{"formula": "CaS₄Sc₂", "sg": "Pnma", "case": "Tb_{Ca}, in the growth that favours it most", "xc": "r²SCAN with HSE06 band edges", "formation energy for EF in the middle of the band gap [eV]": -0.72}
{"formula": "CuLa₃Se₇Si", "sg": "P6₃", "case": "Cr_{Cu}, in the growth that favours it most", "xc": "r²SCAN+rVV10 with HSE06 band edges", "formation energy for EF in the middle of the band gap [eV]": 0.69}
{"formula": "spinel Al₂S₄Zn", "case": "Sᵢ, in the growth that favours it most", "xc": "r²SCAN with HSE06 band edges", "formation energy for EF in the middle of the band gap [eV]": 2.65}
{"formula": "BaPd₂S₄", "sg": "P2₁/m", "case": "Se_{S}, site 2e at 0.8 0.25 0.51, in the growth that favours it most", "xc": "r²SCAN with HSE06 band edges", "formation energy for EF in the middle of the band gap [eV]": -0.05}
{"formula": "anti-Ruddlesden-Popper Ca₄OSb₂", "sg": "I4/mmm", "case": "V_{Sb}, in the growth that favours it most", "xc": "r²SCAN+rVV10 with HSE06 band edges", "remark": "further charges may be stable", "formation energy for EF in the middle of the band gap [eV]": 0.43}
{"formula": "half-Heusler PdSbY", "sg": "F4̄3m", "case": "As_{Sb}, in the growth that favours it most", "xc": "r²SCAN with HSE06 band edges", "formation energy for EF in the middle of the band gap [eV]": 0.42}
{"formula": "Mg₂Sb₂Sr", "sg": "P3̄m1", "case": "Srᵢ, in the growth that favours it most", "xc": "r²SCAN+rVV10 with HSE06 band edges", "remark": "further charges may be stable", "formation energy for EF in the middle of the band gap [eV]": 1.22}
{"formula": "Be₃O₄Sr", "sg": "P6̄2c", "case": "N_{O}, site 6g at 0.33 0 0, in the growth that favours it most", "xc": "r²SCAN with HSE06 band edges", "formation energy for EF in the middle of the band gap [eV]": 1.92}